Computed values

Hartree-Fock+SOC run on SrPb3S4 [R-3m, No. 166] finished: unit cell volume (hexagonal axes, Z = 3) = 710.5 Å³
mBEEF run on MgPt2Ni [Cmmm, No. 65] finished: unit cell volume = 109.9 Å³, number of atoms in the cell = 8
r2SCAN+rVV10 run on HfGeTe [P4/nmm] finished: unit cell volume (Z = 2) = 137.2 Å³, volume per atom = 22.87 Å³
r2SCAN+rVV10 run on C26H36N2O6P2 [P-1, No. 2] finished: unit cell volume = 632.9 Å³, number of formula units Z = 1, volume per atom = 8.790 Å³
r2SCAN+rVV10 run on LaRu2Al2B [P4/mmm, No. 123] finished: unit cell volume (Z = 1) = 100.0 Å³, volume per atom = 16.67 Å³
r2SCAN+rVV10 run on Cu5SeS4 [C2/m, No. 12] finished: unit cell volume = 2040 Å³, number of formula units Z = 12
HSE06 run on Si4C3Ge [Pmc21] finished: unit cell volume = 198.5 Å³, number of formula units Z = 2
r2SCAN run on BaSn3 [R-3m, No. 166] finished: unit cell volume (hexagonal axes, Z = 12) = 1549 Å³
r2SCAN run on BaAcAl6 [Amm2, No. 38] finished: unit cell volume = 403.2 Å³, number of formula units Z = 2
r2SCAN+rVV10 run on Sc2SnF8 [Immm, No. 71] finished: unit cell volume = 672.3 Å³, number of atoms in the cell = 44
PBEsol run on CaPtAs [P-6m2, No. 187] finished: unit cell volume (Z = 3) = 188.9 Å³
revPBE0 run on barium orthovanadate [R-3m, No. 166] finished: unit cell volume (hexagonal axes, 39 atoms) = 635.0 Å³, volume per atom = 16.28 Å³